* Ge2Sn5C (Pm): PET-MAD-S 1.6 (machine-learned potential) unit cell volume (8 atoms) 214.3 Å³
* 2H-SrNiO3: r²SCAN+U unit cell volume 118.6 Å³, number of formula units Z 2, volume per atom 11.86 Å³
* Pb2SeTe (Pmn21): DFT (r2SCAN) volume of the unit cell 261.0 Å³, number of formula units Z 2, volume per atom 32.62 Å³
* ZnGeTi2O6 (R3): DFT (r2SCAN) unit cell volume (hexagonal axes) 331.8 Å³, number of formula units Z 3
* Mg14AlGa (Amm2): DFT-PBEsol unit cell volume 687.8 Å³, number of formula units Z 2, volume per atom 21.49 Å³
* NiPdCl6 (R-3): r²SCAN+rVV10 unit cell volume (hexagonal axes, Z = 3) 479.8 Å³
* Ti6Pt5Ga (C2/m): DFT (r2SCAN) unit cell volume (24 atoms) 369.8 Å³
* TaNbN2 (P3m1): DFT-PBEsol unit-cell volume 51.33 Å³, number of formula units Z 1, volume per atom 12.83 Å³
* CuAu-type CuGaS2: DFT-PBEsol (remark: doubtful: two programs disagree under PBEsol) conventional cell volume 73.06 Å³, number of atoms in the cell 4
* Na4Co5O9 (C2/m): r²SCAN+U cell volume V 345.6 Å³, number of formula units Z 2
* HfTaCN (Pmma): DFT-PBEsol unit cell volume (Z = 2) 89.80 Å³
* VTiSiC3 (P3m1): r²SCAN+D3(BJ)-ATM volume of the conventional unit cell (6 atoms) 68.96 Å³, volume per atom 11.49 Å³
* Sn3Ge7 (R3m): GFN1-xTB (tight binding) unit cell volume (hexagonal axes, 30 atoms) 802.8 Å³, volume per atom 26.76 Å³
* Y2SSeH2 (P-3m1): DFT-PBEsol unit cell volume 91.88 Å³, number of atoms in the cell 6
* PtPdNi2Ge4 (Pm): PET-OMat-S (machine-learned potential) cell volume 121.5 Å³, number of atoms in the cell 8
* R8 Si: DFT-PBE unit cell volume (hexagonal axes) 437.0 Å³, number of atoms in the cell 24
* chalcopyrite CuAlS2: DFT (r2SCAN) volume of the conventional unit cell (16 atoms) 293.8 Å³, volume per atom 18.36 Å³
* B2 CuZn: DFT (r2SCAN) unit-cell volume 25.01 Å³, number of atoms in the cell 2
* CsCuCrF6 (Imma): r²SCAN+U unit-cell volume (36 atoms) 550.1 Å³, volume per atom 15.28 Å³
* Ca8Cr7AsF40 (P-1): r²SCAN+U volume of the conventional unit cell (56 atoms) 803.0 Å³, volume per atom 14.34 Å³
* Zn3Hg2S4Te (Imm2): hybrid DFT (HSE06) cell volume 477.3 Å³, number of formula units Z 2
* La5Si4 (P41212): DFT (r2SCAN) unit cell volume 1021 Å³, number of formula units Z 4, volume per atom 28.35 Å³
* Sc3SiTe2 (Immm): DFT-PBEsol cell volume 275.2 Å³, number of formula units Z 2, volume per atom 22.93 Å³
* SrPt2Al (R-3m): PET-MAD-S 1.6 (machine-learned potential) unit cell volume (hexagonal axes) 265.9 Å³, number of formula units Z 3, volume per atom 22.16 Å³